DFT results

With r2SCAN with HSE06's shift, we obtain for amorphous In66Sn23Hf11 oxide (remark: a learned potential made the glass) an index of refraction (n) for 633 nm light of 2.098.